Calculated properties

1. Ag₂Pd₃Sn₂ (space group R3m): PBEsol DOS near E_F (about ±0.2 eV) 0.311 states/eV per atom, Voigt–Reuss–Hill shear modulus 28.55 GPa, Young's modulus E in the Hill approximation 79.72 GPa, C11 177.4 GPa, C12 127.2 GPa, C13 91.21 GPa
2. BaN (space group C2/m): rev-vdW-DF2 V/N 29.5 Å³ per atom
3. SrEuI₄ (space group P2/m): r²SCAN+rVV10 net magnetic moment of the monolayer 7 μB per formula unit, monolayer thickness excluding van der Waals radii 3.64 Å, monolayer strain on release from the crystal -0.3 %, centre-to-centre layer separation in the crystal 6.97 Å, shortest interlayer contact distance d_min 4.29 Å
4. Sr₂ScAlS₅ (space group Cmc2₁), n-type carriers: r²SCAN+SOC maximum PF/τ at 300 K 5.0 ×10¹⁰ W/(m K² s), maximum PF/τ at 600 K 12 ×10¹⁰ W/(m K² s), maximum PF/τ at 900 K 17 ×10¹⁰ W/(m K² s)